Computed values

| crystal | symmetry | functional | result |
|---|---|---|---|
| Cr$_8$FeCo$_2$CuS$_{16}$ | R3m | r²SCAN | Cu 3d PDOS per atom integrated over occupied states 9.7; centroid of the occupied Cu 3d PDOS (E$_{VBM}$ = 0) -1.76 eV; Co 3d PDOS per atom integrated over occupied states 7.4; centroid of the occupied Co 3d PDOS (E$_{VBM}$ = 0) -2.75 eV; Fe 3d PDOS per atom integrated over occupied states 6.2; centroid of the occupied Fe 3d PDOS (E$_{VBM}$ = 0) -4.22 eV |
| Ce4 Pb1 S8 | C2/m, monoclinic | r2SCAN+rVV10 | Pb 6s PDOS per atom integrated over occupied states 1.9; barycentre of the filled part of the Pb 6s band referenced to the Fermi energy -7.17 eV; Pb 6p PDOS per atom integrated over occupied states 1.4; Ce 5d PDOS per atom integrated over occupied states 1.9; Ce 4f PDOS per atom integrated over occupied states 1.1; barycentre of the filled part of the Ce 4f band referenced to the Fermi energy -0.83 eV |
| copper nickel sulfide CuNiS$_2$ | Pmn2$_1$ | r²SCAN | Cu 3d PDOS per atom integrated over occupied states 9.6; barycentre of the filled part of the Cu 3d band referenced to the Fermi energy -2.55 eV; Ni 3d PDOS per atom integrated over occupied states 8.6; barycentre of the filled part of the Ni 3d band referenced to the Fermi energy -2.36 eV; S 3p PDOS per atom integrated over occupied states 4.7; barycentre of the filled part of the S 3p band referenced to the Fermi energy -4.27 eV |
| Y3Mg3Ag2Au | P-62m | r²SCAN | Y 4d PDOS per atom integrated over occupied states 2.3; barycentre of the filled part of the Y 4d band referenced to the Fermi energy -1.65 eV; Ag 4d PDOS per atom integrated over occupied states 9.7; barycentre of the filled part of the Ag 4d band referenced to the Fermi energy -5.31 eV; Au 5d PDOS per atom integrated over occupied states 9.7; barycentre of the filled part of the Au 5d band referenced to the Fermi energy -5.18 eV |
| La2Ag3ZnSn4 | P-4m2 | r²SCAN | Zn 3d PDOS per atom integrated over occupied states 10; barycentre of the filled part of the Zn 3d band referenced to the Fermi energy -7.65 eV; Sn 5s PDOS per atom integrated over occupied states 1.5; barycentre of the filled part of the Sn 5s band referenced to the Fermi energy -7.62 eV; Sn 5p PDOS per atom integrated over occupied states 3.1; barycentre of the filled part of the Sn 5p band referenced to the Fermi energy -2.85 eV |
| tin vanadium fluoride SnVF$_4$ | C2/c | r2SCAN+U | Sn 5s PDOS per atom integrated over occupied states 1.8; centroid of the occupied Sn 5s PDOS (E$_{VBM}$ = 0) -5.64 eV; Sn 5p PDOS per atom integrated over occupied states 0.7; centroid of the occupied Sn 5p PDOS (E$_{VBM}$ = 0) -6.77 eV; V 3d PDOS per atom integrated over occupied states 3.4; centroid of the occupied V 3d PDOS (E$_{VBM}$ = 0) -0.78 eV |
| magnesium indium telluride Mg$_3$InTe$_4$ | I$\bar{4}$2m | r2SCAN+rVV10 | In 5s PDOS per atom integrated over occupied states 1.5; barycentre of the filled part of the In 5s band referenced to the Fermi energy -4.99 eV; In 5p PDOS per atom integrated over occupied states 1.5; Te 5s PDOS per atom integrated over occupied states 1.8; barycentre of the filled part of the Te 5s band referenced to the Fermi energy -12.00 eV; Te 5p PDOS per atom integrated over occupied states 5.1 |
| B4 Pu1 Zr1 | P6/mmm, hexagonal | r²SCAN | Pu 6d PDOS per atom integrated over occupied states 2.3; barycentre of the filled part of the Pu 6d band referenced to the Fermi energy -3.52 eV; Pu 5f PDOS per atom integrated over occupied states 5.1; barycentre of the filled part of the Pu 5f band referenced to the Fermi energy -1.31 eV; Zr 4d PDOS per atom integrated over occupied states 2.9; barycentre of the filled part of the Zr 4d band referenced to the Fermi energy -3.08 eV |
| Br6 Cs1 Tl2 U1 | P2<sub>1</sub>/c, monoclinic | r2SCAN+U | Cs 5p PDOS per atom integrated over occupied states 6.0; centroid of the occupied Cs 5p PDOS (E$_{VBM}$ = 0) -8.95 eV; Tl 6s PDOS per atom integrated over occupied states 2.0; centroid of the occupied Tl 6s PDOS (E$_{VBM}$ = 0) -5.30 eV; Tl 6p PDOS per atom integrated over occupied states 0.7; U 6d PDOS per atom integrated over occupied states 1.7 |
| Na-Zn-Sn compound Na$_2$ZnSn$_3$ | Cm | r²SCAN | Zn 3d PDOS per atom integrated over occupied states 10; barycentre of the filled part of the Zn 3d band referenced to the Fermi energy -7.61 eV; Sn 5s PDOS per atom integrated over occupied states 1.6; barycentre of the filled part of the Sn 5s band referenced to the Fermi energy -7.47 eV; Sn 5p PDOS per atom integrated over occupied states 3.1; barycentre of the filled part of the Sn 5p band referenced to the Fermi energy -2.76 eV |
| C$_{14}$H$_6$CaCuN$_2$O$_8$ | P2$_1$/c | r2SCAN+rVV10 | N 2p PDOS per atom integrated over occupied states 3.4; centroid of the occupied N 2p PDOS (E$_{VBM}$ = 0) -5.33 eV; H 1s PDOS per atom integrated over occupied states 0.7; centroid of the occupied H 1s PDOS (E$_{VBM}$ = 0) -6.48 eV |
| TlSi3As3 | Pbam | r2SCAN+rVV10 | Tl 6s PDOS per atom integrated over occupied states 1.9; centroid of the occupied Tl 6s PDOS (E$_{VBM}$ = 0) -5.50 eV; Tl 6p PDOS per atom integrated over occupied states 1.0; Si 3p PDOS per atom integrated over occupied states 2.6; As 4s PDOS per atom integrated over occupied states 1.6; centroid of the occupied As 4s PDOS (E$_{VBM}$ = 0) -11.10 eV |
| Nb$_4$InTe$_4$Se$_4$ | R3m | r2SCAN+rVV10 | In 5s PDOS per atom integrated over occupied states 1.1; centroid of the occupied In 5s PDOS (E$_{VBM}$ = 0) -6.51 eV; In 5p PDOS per atom integrated over occupied states 1.8; Nb 4d PDOS per atom integrated over occupied states 4.1; centroid of the occupied Nb 4d PDOS (E$_{VBM}$ = 0) -2.33 eV; Te 5s PDOS per atom integrated over occupied states 1.7 |
| silver palladium indium oxide AgPdInO$_4$ | Imma | r²SCAN | Ag 4d PDOS per atom integrated over occupied states 9.8; centroid of the occupied Ag 4d PDOS (E$_{VBM}$ = 0) -2.01 eV; Pd 4d PDOS per atom integrated over occupied states 7.9; centroid of the occupied Pd 4d PDOS (E$_{VBM}$ = 0) -4.10 eV; In 5s PDOS per atom integrated over occupied states 0.6; centroid of the occupied In 5s PDOS (E$_{VBM}$ = 0) -5.29 eV |
| manganese iron cobalt phosphide MnFe$_2$CoP$_2$ | Pmc2$_1$ | r²SCAN | Mn 3d PDOS per atom integrated over occupied states 5.7; barycentre of the filled part of the Mn 3d band referenced to the Fermi energy -2.82 eV; Fe 3d PDOS per atom integrated over occupied states 6.9; barycentre of the filled part of the Fe 3d band referenced to the Fermi energy -2.45 eV; Co 3d PDOS per atom integrated over occupied states 8.0; barycentre of the filled part of the Co 3d band referenced to the Fermi energy -2.38 eV |
| Ba-La-Ru compound BaLa$_2$Ru | Pmmn | r²SCAN | Ru 4d PDOS per atom integrated over occupied states 7.4; barycentre of the filled part of the Ru 4d band referenced to the Fermi energy -2.20 eV |